zinc tungsten oxide (ZnWO₄) (space group P2/c) | GLLB-SC | band gap calculated with the GLLB-SC functional: 4.83 eV